We ran PET-MAD-S 1.6 (machine-learned potential) on L12 ScPd₃ and found that its unit cell volume (Z = 1) is 62.75 Å³ and its volume per atom is 15.69 Å³.
When AgCu2Al2 [P4/mbm] is calculated with PET-OMat-S (machine-learned potential), the volume of the conventional unit cell (10 atoms) is 144.6 Å³.
When molybdenum dinitride [Fd-3m] is calculated with PET-OMAD-S (machine-learned potential), the unit cell volume (Z = 8) is 612.7 Å³ and the volume per atom is 25.53 Å³.
We ran r2SCAN+rVV10 on Eu₂AsBr [R-3m] and found that its unit cell volume (hexagonal axes) is 354.8 Å³, its number of formula units Z is 3 and its volume per atom is 29.57 Å³.